Calculated properties

MgNi2O3 in C2/c
functional: rigid-ion Morse (force field)
remark: not the ground state
volume of the unit cell: 223.2 Å³
number of atoms in the cell: 24
volume per atom: 9.301 Å³

Ti2CuC in #194
functional: r²SCAN
volume of the unit cell: 103.2 Å³
number of atoms in the cell: 8

Sr2WO4 in Fmmm
functional: AM05
volume of the unit cell (28 atoms): 393.4 Å³

TiReSi in #189
functional: r²SCAN
volume of the unit cell (Z = 3): 128.4 Å³